Simulation summary

With r2SCAN+U, we obtain for a neutral vacancy on the lanthanum sublattice in LaCrTeO6 (space group P-31c) (La-rich) an energy of formation of 13.25 eV.
With HSE06 with spin–orbit coupling, we obtain for holes in TaNiB2 (space group Pnma) a (S²σ/τ)_max at T = 300 K of 0.69 ×10¹⁰ W/(m K² s), a (S²σ/τ)_max at T = 600 K of 2.8 ×10¹⁰ W/(m K² s) and a (S²σ/τ)_max at T = 900 K of 4.3 ×10¹⁰ W/(m K² s).